Computed values

As₂CdFeNa₂ [P4̄m2, no. 115]; SevenNet-0 (machine-learned potential); conventional cell volume 130.0 Å³; number of atoms in the cell 6
AgPt₅S₈ [F4̄3m, no. 216]; r2SCAN meta-GGA; cell volume (Z = 4) 1040 Å³
La₂NiP₂ [I4/mmm, no. 139]; r2SCAN meta-GGA; volume of the unit cell (Z = 2) 248.7 Å³
zinc-blende copper(I) chloride [F4̄3m, no. 216]; r²SCAN+rVV10; unit-cell volume 150.9 Å³; number of atoms in the cell 8
AsMnPt [F4̄3m, no. 216]; GGA-PBE; cell volume V 219.0 Å³; number of formula units Z 4; volume per atom 18.25 Å³
U(C₂O₄)₂·2H₂O [C2/c, no. 15]; r²SCAN+rVV10; volume of the conventional unit cell 805.6 Å³; number of formula units Z 4; volume per atom 10.60 Å³
Bi₂HgSe₄ [R3̄m, no. 166]; r²SCAN+D4; unit-cell volume (hexagonal axes, 21 atoms) 578.8 Å³
D022 Ni₃V; RPBE; unit cell volume 92.16 Å³; number of formula units Z 2
TbNiSb2 [P4/nmm]; r2SCAN meta-GGA; unit cell volume 178.3 Å³; number of atoms in the cell 8
CdLiO₂Rb [C2/m, no. 12]; GGA-PBEsol; cell volume 320.1 Å³; number of atoms in the cell 20; volume per atom 16.01 Å³
GeO₄Si [P4̄2₁m, no. 113]; r2SCAN meta-GGA; conventional cell volume 368.2 Å³; number of formula units Z 4
C₂N₂NbZr₃ [R3̄m, no. 166]; PET-MAD-S 1.6 (machine-learned potential); unit cell volume (hexagonal axes, 24 atoms) 292.2 Å³